Within r²SCAN, FePt₄ intermetallic [I4/m] is found to have a μ_Fe of 3.46 μB and a μ_Pt of 0.38 μB.
Within r2SCAN+U+rVV10, KMoH2Br8 [P-1] is found to have a μ_Mo of 1.11 μB.
Within r2SCAN+U, Ac₃NpO₇ (actinium neptunium oxide) [Cmcm] is found to have a μ_Np of 1.85 μB.
Tl3GdBr6 [C2] was studied in r2SCAN+rVV10, where its μ_Gd equals 6.97 μB.
CuFeSe4 [P2/m] was studied in r²SCAN, where its μ_Cu equals -0.08 μB and its μ_Fe equals 3.07 μB.
Within r2SCAN+rVV10, Na₅Ce₃Se₈ (sodium cerium selenide) [R-3m] is found to have a μ_Ce of 0.42 μB.
Within r2SCAN+U, NiCrF₆ (nickel chromium fluoride) [R-3] is found to have a μ_Ni of 1.77 μB and a μ_Cr of -1.63 μB.
NiMnSe₂ (nickel manganese selenide) [P-4m2] was studied in r2SCAN+rVV10, where its μ_Ni equals -0.82 μB, its μ_Mn equals 3.78 μB and its μ_Se equals -0.11 μB.